[r²SCAN] Ag12 Al6 Zn1 in R-3, no. 148: quadrupole coupling size (Al) = 1.10 MHz, highest NQR line (Al) = 0.296 MHz
[r²SCAN] F8 Hg1 Li1 Zn2 in Cmmm, no. 65: quadrupole coupling size (Zn) = 13.5 MHz, highest NQR line (Zn) = 3.69 MHz
[r²SCAN] Al1 Ba1 F6 In1 in P3m1, no. 156: quadrupole coupling size (In) = 17.6 MHz, highest NQR line (In) = 2.93 MHz, field gradient Vzz (Al) = 0.40 ×10²¹ V/m², field gradient's asymmetry (Al) = 0.00, quadrupole coupling size (Al) = 1.43 MHz, highest NQR line (Al) = 0.429 MHz
[r²SCAN] Ag8 Al2 In1 in P-1, no. 2: quadrupole coupling size (Al) = 3.55 MHz, highest NQR line (Al) = 1.05 MHz
[r²SCAN] SrIrO3 in R-3c: quadrupole coupling size (O) = 8.23 MHz, highest NQR line (O) = 2.47 MHz
[r²SCAN+U] Br6 K2 Np1 Rb1 in P21/c, no. 14: quadrupole coupling size (K) = 1.60 MHz, highest NQR line (K) = 0.888 MHz
[r²SCAN] Ba3 Cr1 S5 in P63/mcm, no. 193: quadrupole coupling size (Cr) = 2.33 MHz, highest NQR line (Cr) = 1.17 MHz
[r²SCAN+rVV10] Cs1 K2 Po4 Ta1 in I-42m, no. 121: quadrupole coupling size (K) = 2.91 MHz, highest NQR line (K) = 1.48 MHz, field gradient Vzz (Ta) = -0.31 ×10²¹ V/m², field gradient's asymmetry (Ta) = 0.00, quadrupole coupling size (Ta) = 23.9 MHz, highest NQR line (Ta) = 5.13 MHz
[r²SCAN] BaCaPd2As2 in P-3m1: quadrupole coupling size (Ca) = 0.453 MHz, highest NQR line (Ca) = 0.097 MHz, field gradient Vzz (As) = -9.43 ×10²¹ V/m², field gradient's asymmetry (As) = 0.00, quadrupole coupling size (As) = 70.9 MHz, highest NQR line (As) = 35.4 MHz
[r²SCAN] Cu1 La1 S2 in P21/c, no. 14: quadrupole coupling size (Cu) = 12.2 MHz, highest NQR line (Cu) = 6.14 MHz
[r²SCAN] BaTaF7 in P21/m: quadrupole coupling size (Ta) = 631 MHz, highest NQR line (Ta) = 134 MHz
[r²SCAN] Hf1 Na2 Pb3 S6 in C2/m, no. 12: quadrupole coupling size (Hf) = 1017 MHz, highest NQR line (Hf) = 218 MHz
[r²SCAN] B2 Na2 Se7 in C2/c, no. 15: quadrupole coupling size (B) = 0.165 MHz, highest NQR line (B) = 0.084 MHz
[r²SCAN+rVV10] Bi1 Na1 Rb1 Tl1 in R3m, no. 160: quadrupole coupling size (Bi) = 71.9 MHz, highest NQR line (Bi) = 12.0 MHz
[r²SCAN] Al2 Cu1 Ga1 in Cmcm, no. 63: quadrupole coupling size (Ga) = 20.6 MHz, highest NQR line (Ga) = 10.8 MHz, field gradient Vzz (Al) = -0.37 ×10²¹ V/m², field gradient's asymmetry (Al) = 0.97, quadrupole coupling size (Al) = 1.31 MHz, highest NQR line (Al) = 0.347 MHz
[r²SCAN] Cu1 O1 Zr3 in Cmcm, no. 63: quadrupole coupling size (O) = 0.378 MHz, highest NQR line (O) = 0.101 MHz
[r²SCAN+rVV10] KSrBiCl6 in P-31c: quadrupole coupling size (Sr) = 18.0 MHz, highest NQR line (Sr) = 3.00 MHz, field gradient Vzz (Bi) = 2.50 ×10²¹ V/m², field gradient's asymmetry (Bi) = 0.00, quadrupole coupling size (Bi) = 25.6 MHz, highest NQR line (Bi) = 4.26 MHz
[r²SCAN+U] Sr2NiPoO6 in C2/m: quadrupole coupling size (Ni) = 0.623 MHz, highest NQR line (Ni) = 0.328 MHz, field gradient Vzz (Po) = 1.84 ×10²¹ V/m², field gradient's asymmetry (Po) = 0.41
[r²SCAN] C1 Ca2 Ga2 Ru2 in C2/m, no. 12: quadrupole coupling size (Ru) = 66.1 MHz, highest NQR line (Ru) = 18.6 MHz, field gradient Vzz (Ga) = 5.97 ×10²¹ V/m², field gradient's asymmetry (Ga) = 0.70, quadrupole coupling size (Ga) = 24.7 MHz, highest NQR line (Ga) = 13.3 MHz
[r²SCAN+rVV10] B1 F3 H3 N1 in Pbca, no. 61: quadrupole coupling size (N) = 1.31 MHz, highest NQR line (N) = 0.989 MHz
[r²SCAN] Cd2 La3 O14 Sb3 in R-3m, no. 166: quadrupole coupling size (Sb) = 197 MHz, highest NQR line (Sb) = 59.1 MHz
[r²SCAN] C1 Ga1 Nb1 Ta1 in P-3m1, no. 164: quadrupole coupling size (Nb) = 28.3 MHz, highest NQR line (Nb) = 4.71 MHz, field gradient Vzz (Ga) = -13.2 ×10²¹ V/m², field gradient's asymmetry (Ga) = 0.00, quadrupole coupling size (Ga) = 54.7 MHz, highest NQR line (Ga) = 27.4 MHz
[r²SCAN] Co1 Si3 Th1 in I4mm, no. 107: quadrupole coupling size (Co) = 11.0 MHz, highest NQR line (Co) = 2.35 MHz
[r²SCAN] Co2 Ga5 Zr1 in I4/mmm, no. 139: quadrupole coupling size (Co) = 18.0 MHz, highest NQR line (Co) = 3.86 MHz
[r²SCAN+rVV10] Cs1 Ni1 Se3 U1 in Cmcm, no. 63: quadrupole coupling size (Ni) = 23.7 MHz, highest NQR line (Ni) = 12.8 MHz
[r²SCAN] C1 Cr1 In1 Mn1 in P-3m1, no. 164: quadrupole coupling size (Mn) = 4.50 MHz, highest NQR line (Mn) = 1.35 MHz, field gradient Vzz (In) = -17.1 ×10²¹ V/m², field gradient's asymmetry (In) = 0.00, quadrupole coupling size (In) = 319 MHz, highest NQR line (In) = 53.2 MHz
[r²SCAN+rVV10] S1 Se1 Sn3 Te1 in P21/m, no. 11: quadrupole coupling size (S) = 3.52 MHz, highest NQR line (S) = 1.80 MHz
[r²SCAN+rVV10] Cs3 Hf1 La3 S8 in R-3m, no. 166: quadrupole coupling size (La) = 49.1 MHz, highest NQR line (La) = 10.5 MHz, field gradient Vzz (Hf) = 3.08 ×10²¹ V/m², field gradient's asymmetry (Hf) = 0.00, quadrupole coupling size (Hf) = 251 MHz, highest NQR line (Hf) = 53.8 MHz
[r²SCAN] Bi2 Hf1 O6 Sr1 in R3, no. 146: quadrupole coupling size (Hf) = 979 MHz, highest NQR line (Hf) = 210 MHz
[r²SCAN] Ca1 Co2 N1 Si2 in I4/mmm, no. 139: quadrupole coupling size (Co) = 9.36 MHz, highest NQR line (Co) = 2.01 MHz, field gradient Vzz (Si) = -0.79 ×10²¹ V/m², field gradient's asymmetry (Si) = 0.00, field gradient Vzz (N) = 0.64 ×10²¹ V/m², field gradient's asymmetry (N) = 0.00
[r²SCAN] Cr1 P2 Rh1 Sr1 in I-4m2, no. 119: quadrupole coupling size (Cr) = 7.23 MHz, highest NQR line (Cr) = 3.62 MHz, field gradient Vzz (Rh) = 3.32 ×10²¹ V/m², field gradient's asymmetry (Rh) = 0.00, field gradient Vzz (P) = -2.48 ×10²¹ V/m², field gradient's asymmetry (P) = 0.99
[r²SCAN] Pd2Au5Ga in Pbam: quadrupole coupling size (Ga) = 30.5 MHz, highest NQR line (Ga) = 15.7 MHz